- orthorhombic Pt5RhMg6 (Cmmm): r²SCAN elastic constant (C11) 222 GPa, elastic constant (C12) 69.0 GPa, elastic constant (C13) 126 GPa, elastic constant (C22) 222 GPa, elastic constant (C23) 126 GPa, elastic constant (C33) 128 GPa
- orthorhombic CuSbTe2 (Cmc21): r2SCAN+rVV10 density 6.21 g/cm³, energy above competing phases 51 meV/atom, cohesive energy 3.04 eV/atom